DFT results

- Ba₅Bi₂O₂ [P4/mmm]: a fit to the RPA's screening (on r2SCAN's bands) range-separation parameter μ 1.14 Å⁻¹
- La₃CoO₇ [Cmcm]: r2SCAN+U Co–O nearest-neighbor distance 1.86 Å, La–O nearest-neighbor distance 2.30 Å
- Co₃AgN [Pm-3m], (1 1 1) face: r2SCAN meta-GGA surface formation energy 1.74 J/m²
- Zn₃Pb₂SiP₆ [C2]: r2SCAN meta-GGA lowest zone-center optical phonon frequency (negative if imaginary) 58.18 cm^-1
- IrIn₃ [Pnma], temp. 300 K: r2SCAN meta-GGA (remark: metallic, and in good metals electrons carry most of the heat; the lattice part leaves out scattering by electrons, so may be too high) κ_L along a 2.0 W/m-K, b-axis lattice thermal conductivity 2.5 W/m-K, lattice thermal conductivity κ_l in the c direction 1.8 W/m-K
- Sr2YPt4Zn3 [P-4m2]: r2SCAN meta-GGA volume 21.0 A^3/atom
- TlS₃Cl [P-1]: r2SCAN+rVV10 shifted to the HSE06 gap direct absorption onset at α = 1 μm⁻¹ 3.05 eV, computed absorption onset relative to the band gap 0.15 eV, direct absorption onset at α = 10 μm⁻¹ 3.66 eV, 589 nm absorption coefficient due to k-conserving transitions 0.00 per μm, limiting efficiency of a 0.5-micrometre-thick solar cell based on the direct absorption spectrum 3.8 %
- Rb₂U₃NpO₁₂ [C2/m]: r2SCAN+U volume 19.9 A^3/atom
- RbKLi₂Cd₂Te₄ [C222]: r2SCAN meta-GGA Debye temperature from elastic constants 148.6 K
- Hf₃SiO₈ [I-42m]: r2SCAN meta-GGA Si–O nearest-neighbor distance 1.66 Å, Hf–O nearest-neighbor distance 2.02 Å
- PtAu [P6₃/mmc], (10-10) face, slab thickness = 14.5 Å: r2SCAN meta-GGA electronic density of states near the Fermi level (within about 0.4 eV) 0.654 states/eV per atom
- MnFe₈Ga₇Te₈O₄₈ [C2]: HSE06 hybrid DFT density 6.08 g/cm3, energy above the convex hull of competing phases 76 meV per atom
- BaAgAsO₄ [Cmcm]: DFT (PBEsol) lowest zone-center optical phonon frequency (negative if imaginary) 31.69 cm^-1, mean electronic dielectric constant ε_∞ 3.835, directionally averaged long-wavelength refractive index 1.958
- C₃H₅NO₂SZn [P2₁2₁2₁]: r2SCAN+rVV10 mean Bader effective charge Q_B of N -1.14 e, mean Bader effective charge Q_B of H 0.21 e, mean Bader effective charge Q_B of Zn 1.12 e, mean Bader effective charge Q_B of C 0.65 e, mean Bader effective charge Q_B of O -1.26 e, mean Bader effective charge Q_B of S -0.49 e
- CsKNaSb [P-3m1]: r2SCAN+rVV10 (remark: without LO-TO splitting) highest Γ-point phonon frequency 148 cm^-1
- C₆H₁₄Cr₃N₂O₁₀ [P-1]: r2SCAN+U+rVV10 energy above the hull (EAH) 403 meV per atom, density 2.23 g/cm3
- Cd₂Cl₃Br [Pmm2]: MGGAC effective mass of electrons 0.40 m_e
- TiNb3O6 [R-3]: r2SCAN meta-GGA density 5.37 g/cm3, energy above the convex hull of competing phases -53 meV per atom, E_coh per atom 6.89 eV atom⁻¹
- γ-CuMoO₄: r2SCAN meta-GGA slope of ln(magnetic moment) vs. ln(volume) -0.03, bulk modulus under hydrostatic loading 73.4 GPa; vs lab value: CuMoO4 (γ, P-1): bulk modulus 62 GPa (second-order Birch-Murnaghan fit, B' fixed at 4, high-pressure powder XRD)
- Sc6NiRu2Ir3 [C2/m], +1% uniaxial strain along [010]: r2SCAN meta-GGA unit-cell parameter a 8.993 Å, lattice parameter b 6.482 Å, length of lattice vector c 7.114 Å, density 9.355 g/cm3, mean nearest-neighbour (NN) spacing 2.764 Å, shortest Ir–neighbor distance in the first coordination shell 2.764 Å
- Hf₂C [P-31m]: DFT (PBEsol) lowest zone-center optical phonon frequency (negative if imaginary) 63.84 cm^-1
- ZrSiO₄ [I4₁/amd], complex of nitrogen replacing oxygen and phosphorus replacing silicon: HSE06 hybrid DFT (remark: N_O–P_Si(+6) may not be converged) total magnetization for charge state q = +6 0 μB
- In2(SO4)3·5H2O [P-1]: r2SCAN+rVV10 avg. Bader vol. (In) 11.4 Å³, avg. Bader vol. (H) 1.5 Å³, avg. Bader vol. (S) 3.5 Å³, avg. Bader vol. (O) 16.4 Å³
- KNO [C2/m]: r2SCAN meta-GGA m_e*[010] 1.7 m_e, electron m* at 3° relative to the c axis 3.2 m_e, effective electron mass at 3° to the a* axis 25 m_e
- ZrMn2Ni9 [P4/mmm]: r2SCAN meta-GGA (remark: metallic, and in good metals electrons carry most of the heat) K/μ 2.02, longitudinal acoustic velocity 5.95 km/s, transverse speed of sound 3.25 km/s, average speed of sound 3.62 km/s, Debye temperature 474 K, κ_min 1.3 W/m-K
- orthorhombic La₄Ni₃O₁₀ [Cmce], (0 0 1) face, half a plane of O termination above O: r2SCAN meta-GGA local moment on the nickel atoms nearest the surface 1.13 μB
- SnSi₇ [P-43m], wavelength: 580, thickness: 600, diameter: 10, bias: 0.5, gap: HSE06, bands: semilocal: a photodiode's simulation (drift-diffusion, with HSE06's gap and AMSET on r2SCAN's bands) photodiode cut-off frequency 71.43 GHz, QE at 580 nm 60 %, efficiency-bandwidth product 43.08 GHz, J_sat 9732.4 A/cm²
- HfAg2 [I4/mmm]: r2SCAN meta-GGA volume 18.4 A^3/atom
- V₃F₁₀ [Pmma]: r2SCAN+U density of states at the Fermi level 0.26 per eV per atom
- Li₃UO₄ [I4/mmm]: r2SCAN meta-GGA magnetic moment per atom 0.12 Bohr magnetons per atom
- Ta₄Ge₃Sn [Pm]: DFT (PBEsol) (remark: without LO-TO splitting) highest Γ-point phonon frequency 232 cm^-1
- B2 TiFe: BEEF-vdW spin magnetic moment of Ti 0.00 μB, spin magnetic moment of Fe 0.00 μB